Simulation summary

## perovskite KCoF3 in Pm-3m
r2SCAN+U results
average Bader volume of K: 17.8 Å³
average Bader volume of Co: 8.9 Å³
average Bader volume of F: 13.5 Å³

## HgCd4O5 in C2/m, holes
r2SCAN with spin–orbit coupling results
remark: The undoped crystal's own electrons and holes change the coefficient by 10 μV/K or more up to 10²¹ per cm³ at 300 K, up to 10²¹ at 600 K and up to 10²¹ at 900 K, and the second set's often at heavier doping and lower temperature too. Those values hang on the overlap, and on giving electrons and holes the same relaxation time. r2SCAN can close a real gap
thermoelectric power at 900 K and a carrier density of 1e+18 cm⁻³: 18 uV/K
thermoelectric power at 900 K and a carrier density of 1e+19 cm⁻³: 20 uV/K
thermoelectric power at 900 K and a carrier density of 1e+20 cm⁻³: 37 uV/K
thermoelectric power at 900 K and a carrier density of 1e+21 cm⁻³: 118 uV/K

## calcium-ferrite-type CaCo2O4, Y substituting for Ca, in the growth environment that most promotes this defect
r2SCAN with HSE06 band edges results
remark: further charges may be stable
defect formation energy E^f for a mid-gap Fermi level: 0.58 eV

## RaV2(P2O7)2 in P-1
HSE06 results
theoretical bandgap: 3.22 eV